[SevenNet-l3i5 (machine-learned potential)] zinc-blende GaSb [F-43m]: conventional cell volume (Z = 4) = 234.5 Å³
[r2SCAN+rVV10] CeBr2 [R3m, no. 160]: unit cell volume (hexagonal axes) = 295.2 Å³, number of atoms in the cell = 9
[PET-OMat-S (machine-learned potential)] PtScMg [I4mm, no. 107]: cell volume V (Z = 2) = 113.7 Å³, volume per atom = 18.95 Å³
[r2SCAN] MgLiSbO4 [Imma, no. 74]: unit-cell volume (Z = 4) = 310.8 Å³
[SOGGA] V2Nb2ZrHf3N8 [P1, no. 1]: unit cell volume = 169.0 Å³, number of formula units Z = 1
[r2SCAN] BaCa2PtAu3 [Imm2]: cell volume = 362.2 Å³, number of formula units Z = 2, volume per atom = 25.87 Å³
[PBEsol] Al3Au5AgZr3 [Imm2, no. 44]: volume of the unit cell = 425.5 Å³, number of atoms in the cell = 24
[PBE+U] Sn6Fe6Eu [Cmcm, no. 63]: volume of the unit cell (52 atoms) = 928.2 Å³
[r2SCAN] BiEu2S4 [Pnma, no. 62]: unit-cell volume = 684.9 Å³, number of atoms in the cell = 28
[CHGNet 0.3.0 (machine-learned potential)] Mo2ZnMgO8 [P2, no. 3]: unit cell volume = 137.1 Å³, number of atoms in the cell = 12
[MACE-MPA-0 (machine-learned potential)] NbHf2N3 [I4/mmm, no. 139]: unit cell volume = 138.0 Å³, number of formula units Z = 2
[TM] InRu2Zr [Fm-3m, no. 225]: unit cell volume (16 atoms) = 266.4 Å³
[r2SCAN] HfSi5Ge6 [Cm, no. 8]: cell volume V = 505.8 Å³, number of atoms in the cell = 24
[PET-OMAD-S (machine-learned potential)] B3NPAs [P3m1, no. 156]: conventional cell volume (6 atoms) = 62.12 Å³
[PBEsol] ordered In0.75Al0.25As [R3m, no. 160]: volume of the unit cell (hexagonal axes) = 644.2 Å³, number of atoms in the cell = 24, volume per atom = 26.84 Å³
[PBEsol] WYO4 [Cmmm, no. 65]: unit cell volume (Z = 2) = 154.1 Å³, volume per atom = 12.84 Å³